tetragonal PTO (#99) was studied in DFT (r2SCAN), where its calculated minimum direct band gap equals 2.729 eV. Within Boltzmann equation in r2SCAN+rVV10, rubidium hexaiodoplatinate (Rb2PtI6) (#87) (temperature: 300) is found to have an average lattice thermal conductivity at 300 K from the Boltzmann transport equation with r2SCAN of 0.25 W/(m·K).